DFT (r2SCAN) gives TiPt4Al in Cmmm, orthorhombic (biaxial ε∥ = +1%, (001) plane) a longest Pt bond length in the first coordination shell of 3.049 Å and a strain perpendicular to the (001) plane of -1.417 %.
r²SCAN+rVV10 gives C10H14O4Pt in P-1 a longest Pt bond length in the first coordination shell of 1.987 Å.